At the r²SCAN+rVV10 level, monoclinic La₄SiBiSe₂ (space group P2/m) shows a spectral width of the indefinite-permittivity range of 0.00 eV and a mean imaginary part of the interband dielectric function from 800 to 2500 nm of 4.3.

At the r2SCAN level, tetragonal Sc₅Ir₄Zn (space group P4/mmm) shows a spectral width of the indefinite-permittivity range of 0.00 eV and a mean imaginary part of the interband dielectric function from 800 to 2500 nm of 52.

According to r2SCAN, SrPdAgZn (space group R3m) has a spectral width of the indefinite-permittivity range of 0.00 eV and a mean imaginary part of the interband dielectric function from 800 to 2500 nm of 31.

At the r2SCAN level, hexagonal Ti₆Ge₂Sb (space group P6̄2m) shows a spectral width of the indefinite-permittivity range of 0.00 eV and a mean imaginary part of the interband dielectric function from 800 to 2500 nm of 40.

At the r2SCAN level, orthorhombic Mg₅Ag₂Ga (space group Pbam) shows a spectral width of the indefinite-permittivity range of 0.00 eV and a mean imaginary part of the interband dielectric function from 800 to 2500 nm of 77.

At the r2SCAN level, tetragonal SrRhIrGa₂ (space group I4̄m2) shows a spectral width of the indefinite-permittivity range of 0.00 eV and a mean imaginary part of the interband dielectric function from 800 to 2500 nm of 34.

According to r2SCAN, tetragonal Fe₈As (space group I4/mmm) has a spectral width of the indefinite-permittivity range of 0.00 eV and a mean imaginary part of the interband dielectric function from 800 to 2500 nm of 48.

At the r2SCAN level, tetragonal Y₂ScPt₄Ga₃ (space group P4̄m2) shows a spectral width of the indefinite-permittivity range of 0.00 eV and a mean imaginary part of the interband dielectric function from 800 to 2500 nm of 38.